First-principles data

Se$_4$TiZr (P2/m, no. 10); PBE+D3(BJ); cell volume: 134.2 Å³; number of formula units Z: 1
fcc scandium; GGA-PBEsol; cell volume (4 atoms): 94.11 Å³
ordered In$_{0.5}$Ga$_{0.5}$O (Pna2$_1$, no. 33); rev-vdW-DF2; cell volume (16 atoms): 257.5 Å³
SnTe$_4$Y$_4$ (C2/m, no. 12); r²SCAN; cell volume (Z = 2): 597.1 Å³; volume per atom: 33.17 Å³